Within HSE06, AsCs2SbZn2 [P-6m2] is found to have an average volume per atom of 34.1 A^3/atom.